- ScMnSi (space group P4/nmm): r²SCAN slope of ln(magnetic moment) vs. ln(volume) 0.95, bulk modulus under hydrostatic loading 93.8 GPa
- KMoP2O7 (space group P21/c, monoclinic): r²SCAN+U slope of ln(magnetic moment) vs. ln(volume) 0.02, bulk modulus under hydrostatic loading 50.6 GPa
- LiEu2Si3 (space group C2/m, monoclinic): r²SCAN slope of ln(magnetic moment) vs. ln(volume) 0.02, bulk modulus under hydrostatic loading 55.0 GPa
- Ti4Pd (space group I4/mmm): r²SCAN slope of ln(magnetic moment) vs. ln(volume) 2.38, bulk modulus under hydrostatic loading 126 GPa
- La2Y3Au2 (space group C2/m): r²SCAN slope of ln(magnetic moment) vs. ln(volume) 1.43, bulk modulus under hydrostatic loading 50.3 GPa
- BaLa2FeS5 (space group I4/mcm, tetragonal): r²SCAN slope of ln(magnetic moment) vs. ln(volume) 0.01, bulk modulus under hydrostatic loading 62.1 GPa
- Y2V2Si2C (space group C2/m, monoclinic): r²SCAN slope of ln(magnetic moment) vs. ln(volume) 7.60, bulk modulus under hydrostatic loading 119 GPa
- VNi3Ir (space group Cm, monoclinic): r²SCAN slope of ln(magnetic moment) vs. ln(volume) 3.55, bulk modulus under hydrostatic loading 247 GPa
- Fe3PtSb8 (space group P2/m, monoclinic): r²SCAN slope of ln(magnetic moment) vs. ln(volume) 3.76, bulk modulus under hydrostatic loading 62.0 GPa
- WFe5 (space group P4/mmm): r²SCAN slope of ln(magnetic moment) vs. ln(volume) 0.96, bulk modulus under hydrostatic loading 195 GPa
- Ce3Co11B4 (space group P6/mmm, hexagonal): r²SCAN slope of ln(magnetic moment) vs. ln(volume) 1.60, bulk modulus under hydrostatic loading 177 GPa
- Sc3MgIn4 (space group I4/mmm, tetragonal): r²SCAN slope of ln(magnetic moment) vs. ln(volume) 0.57, bulk modulus under hydrostatic loading 67.6 GPa
- EuAu2 (space group Imma, orthorhombic): r²SCAN slope of ln(magnetic moment) vs. ln(volume) 0.01, bulk modulus under hydrostatic loading 65.5 GPa
- VMn4Ga (space group C2/m): r²SCAN slope of ln(magnetic moment) vs. ln(volume) 0.78, bulk modulus under hydrostatic loading 90.5 GPa
- CoPd4Cu (space group P4/mmm, tetragonal): r²SCAN slope of ln(magnetic moment) vs. ln(volume) -0.40, bulk modulus under hydrostatic loading 169 GPa
- CaCoP (space group P4/nmm, tetragonal): r²SCAN+rVV10 slope of ln(magnetic moment) vs. ln(volume) 0.48, bulk modulus under hydrostatic loading 29.8 GPa